DFT results

r2SCAN + SOC predicts that CrTeSe4 (P2/m) has a MAE per unit volume of 0.67 MJ/m³, an E_MCA of 0.60 meV per magnetic atom and a spin contribution to the magnetization of 0.18 T. r2SCAN+rVV10 predicts that Ba3Pt2Bi3 (Cmcm) has an average interband contribution to Im(ε) in the 800–2500 nm range of 16. r2SCAN+rVV10 gives Cd(0001) on RuO2(110) (rutile structure) an interface spacing of 1.42 Å. DFT-r2SCAN predicts that the (14-50) surface of Bi6WO12 (R-3) (ending in 2 Bi (out of Bi6WO4) over 2 O, 2 O, Bi4WO4 (out of Bi6WO4) and 2 O) has an isotropic surface stress f (tensile positive) of 0.4 N/m. WC predicts that the (10-10) surface plane of YAgSn (P63mc) (8.1 Å film) (remark: doubtful: it includes the strain energy of another functional's geometry) has a surface energy per unit area of 1.49 J/m^2. r2SCAN + SOC gives NaCdAs (Pnma) (remark: The undoped crystal's own electrons and holes change the coefficient by 10 μV/K or more up to 10¹⁹ per cm³ at 300 K, up to 10¹⁹ at 600 K and up to 10²⁰ at 900 K, and the second set's often at heavier doping and lower temperature too. Those values, of which some even have their sign reversed, hang on the gap, and on giving electrons and holes the same relaxation time. r2SCAN can close a real gap. HSE06 gives these bands a gap of 0.14 eV) an a-axis Seebeck coefficient αa (undoped, T = 900 K) of -66 μV/K, a Sb (undoped, 600 K) of -76 μV/K and a Sb (undoped, 900 K) of -79 μV/K. r2SCAN + SOC gives electrons in 6H-ZnSe a highest power factor normalised by the relaxation time at room temperature of 1.4 ×10¹⁰ W/(m K² s), a highest power factor normalised by the relaxation time at 600 K of 3.9 ×10¹⁰ W/(m K² s) and a highest power factor normalised by the relaxation time at 900 K of 7.4 ×10¹⁰ W/(m K² s). r2SCAN+rVV10 with HSE06 band edges gives the CdP2(110)/ferroelectric orthorhombic HfO2(210) heterojunction a ΔEv (CdP2 relative to HfO2) of 3.18 eV and a ΔEc (CdP2 relative to HfO2) of -0.75 eV. r2SCAN+U predicts that MnTaWO6 (P42nm) (at 600 K) has a phonon frequency below which 50% of the heat is carried for a grain size of 100 nm of 82 cm⁻¹ and a phonon frequency below which 90% of the heat is carried for a grain size of 100 nm of 277 cm⁻¹. DFT-r2SCAN gives BaTaO2N (P4/mmm) a number of electrons in occupied 2p states per N atom of 4.4 and an occupied N 2p band centre relative to the VBM of -1.75 eV. r2SCAN+rVV10 gives AgBiSn2Se4 (P2/m) a DOS(EF) of 0.085 per eV per atom. DFT-r2SCAN predicts that Au3ScO6 (P-1) has a theoretical E_gap of 1.28 eV. DFT-r2SCAN gives Cd2Zn4SeS5 (P1) (+2% uniaxial strain along [001]) a static dielectric constant κ of 9.2. r2SCAN+rVV10 gives Na(110)/fluorite-type CoSi2(111) a work of separation W_sep of 1.91 J/m^2, an effective work of adhesion min(W_sep, 2γ_metal) of 0.53 J/m^2, a θc of 0 ° and an interface spacing of 2.03 Å. MACE-MPA-0 (machine-learned potential) gives SrZnO2 (P3121) an elastic constant C44 of 31.12 GPa, a Γ-point frequency of the computational cell's topmost phonon branch of 563.5 cm⁻¹, a VRH Poisson's ratio of 0.350, a polycrystalline P-wave velocity of 5.114 km s⁻¹, a transverse elastic wave velocity in the polycrystal of 2.456 km s⁻¹ and a Debye temperature from elastic constants of 327.5 K. DFT-r2SCAN gives Y3Au4Zn7 (C2/m) a DOS(EF) of 0.43 per eV per atom.